trigonal SrLaPt2Ga2 (#164) / DFT-r2SCAN / ⟨q_Bader⟩(Sr): 1.41 e / ⟨q_Bader⟩(La): 1.61 e / ⟨q_Bader⟩(Pt): -1.56 e / ⟨q_Bader⟩(Ga): 0.06 e
orthorhombic BaSeS (#63), neutral vacant Ba site (VBa), 30-atom supercell / r²SCAN+D3(BJ) / mean outward displacement of first-shell atoms from the defect site: 0.089 Å / greatest distance moved by any host atom: 0.183 Å
tetragonal NbPd (#123) / DFT-PBEsol / average volume per atom: 15.8 Å^3/atom
trigonal ordered AgGa0.5Al0.5O2 (#164) / DFT-HSE06 / calculated band gap: 2.42 eV
trigonal MgHfPd2Ga2 (#164) / DFT-r2SCAN / shear elastic modulus: 42.6 GPa / Young modulus: 112 GPa / Poisson's ratio: 0.32 / theoretical density: 9.18 g cm⁻³ / modulus of hydrostatic compression: 95.5 GPa / universal anisotropy factor AU: 0.74
Dy2Ni2Al (Immm) / DFT-r2SCAN / theoretical density: 8.48 g cm⁻³ / E_compound − E_competing phases: -9 meV per atom / density of states at the Fermi energy: 0.56 per eV per atom
tetragonal LiCa2C3H (#127) / r²SCAN+rVV10 / incompressibility: 81 GPa
Y4Ta2Al3C3 (C2/c) / DFT-r2SCAN / average volume per atom: 18.5 Å^3/atom
orthorhombic CsPuTeO6 (#74) / DFT-r2SCAN / E_f: -2.07 eV atom⁻¹
(100) tetragonal CaCo2P2 surface (#129), 7.7 Å thick layer / DFT-HSE06 / density of states N(E) averaged over approximately EF ± 0.2 eV: 0.488 states/eV per atom
(10-10) hexagonal ScAl2 surface (#194), 13.8 Å thick layer / DFT-r2SCAN / mean NN distance: 2.771 Å / height difference between the highest and lowest nuclei in the film: 12.67 Å / shortest nearest-neighbor distance: 2.497 Å
tetragonal MgInSn2 (#123) / DFT-r2SCAN / real part ε1 of the complex permittivity for 633 nm light: -33 / imaginary part of the dielectric constant at a wavelength of 633 nm: 29
tetragonal Cs2CaCl4 (#139) / r²SCAN+rVV10 / magnitude of CQ(Ca): 0.376 MHz / highest-frequency Ca NQR line: 0.081 MHz
trigonal Cs2UF6 (#164) / r²SCAN+U / average volume per atom: 21.0 Å^3/atom
orthorhombic Tl4TeSe2 (#63) / r²SCAN+rVV10 / Tl 6s PDOS at EF (states/eV/Tl atom): 0.064 / Tl 6p PDOS at EF (states/eV/Tl atom): 0.039 / Te 5s PDOS at EF (states/eV/Te atom): 0.003 / Te 5p PDOS at EF (states/eV/Te atom): 0.25 / Se 4p PDOS at EF (states/eV/Se atom): 0.12
ScRuIrAl (F-43m) / DFT-r2SCAN / shear elastic modulus: 88.2 GPa / Young modulus: 230 GPa / Poisson's ratio: 0.30 / theoretical density: 10.2 g cm⁻³ / modulus of hydrostatic compression: 196 GPa / universal anisotropy factor AU: 0.04
monoclinic Mg6Te5Se (#12) / r²SCAN-L (remark: doubtful) / hole conductivity effective mass (directional harmonic mean): 0.619 m0
ScAgAuGa (F-43m) / DFT-r2SCAN / ⟨q_Bader⟩(Sc): 1.61 e / ⟨q_Bader⟩(Ag): -0.51 e / ⟨q_Bader⟩(Au): -1.25 e / ⟨q_Bader⟩(Ga): 0.15 e
TiMn4Al3 (P4/mmm) / DFT-r2SCAN / D(EF): 0.52 per eV per atom
WO3 (P63/mcm), electrons / r²SCAN with spin–orbit coupling / maximum PF/τ at 300 K with a Seebeck coefficient of at least 100 μV/K in magnitude: 4.4 ×10¹⁰ W/(m K² s)
delta-Pu (Fm-3m) / DFT-r2SCAN / 400–700 nm absorption cross section per volume of a sphere in water in the small-particle limit: 8.1 μm²/μm³ / 700–1350 nm absorption cross section per volume of a sphere in water in the small-particle limit: 2.4 μm²/μm³
tetragonal FePt6Cu (#123) / PET-OMat-S (machine-learned potential) / lowest ω_opt(Γ) (< 0 if imaginary): 73.39 cm⁻¹
rhombohedral Cs2Pa(BO3)2 (#166) / DFT-r2SCAN / NN B–O separation: 1.38 Å / NN Pa–O separation: 2.28 Å / NN Cs–O separation: 3.06 Å
MgZnS2 (P-4m2), electrons / HSE06 with spin–orbit coupling / largest ratio of power factor to scattering time at 300 K: 2.0 ×10¹⁰ W/(m K² s) / largest ratio of power factor to scattering time at 600 K: 5.4 ×10¹⁰ W/(m K² s) / largest ratio of power factor to scattering time at 900 K: 9.7 ×10¹⁰ W/(m K² s)